Calculated properties

When BaCuNiSb<sub>2</sub> in No. 119 is calculated with PBE, the volume of the conventional unit cell (Z = 2) is 238.4 Å³.